We ran r²SCAN+rVV10 on the (041) surface of HfSb (space group Cmcm) and found that its surface energy is 1.32 J/m².

When orthorhombic Ti₃MoSi₂ (space group No. 42) is calculated with MS-B86bl, the N(E) within ~0.2 eV of EF is 0.755 states/eV per atom.

We ran GGA-PBEsol on monoclinic Li₂PbGeTeS₂Se (space group No. 8) and found that its hole effective mass (harmonic mean over directions) is 0.643 m_e and its ω_max(Γ) of the simulation cell is 375.9 1/cm.

We ran r²SCAN on MnNiRhGa (space group F-43m) and found that its reflectivity for light of wavelength 450 nm is 45 %, its reflectivity for light of wavelength 550 nm is 47 %, its reflectivity for light of wavelength 633 nm is 51 % and its reflectivity for light of wavelength 650 nm is 52 %.